Calculated properties

## Pd4Zn3Zr2 (C2/m, monoclinic)
r²SCAN results
formation energy: -0.62 eV/atom

## Er2Ni2Al (Immm)
r²SCAN results
reflectance (450 nm): 51 %
reflectance (550 nm): 54 %
reflectance (633 nm): 57 %
reflectance (650 nm): 57 %

## Cu2Gd2O10Sm2Ti (P21, monoclinic)
r2SCAN+U results
density: 7.51 g/cm³

## IrRh6Sc (Fm-3m, cubic), Zr_Sc, 1 in 4
SevenNet-0 (machine-learned potential) results
substitution energy: -0.49 eV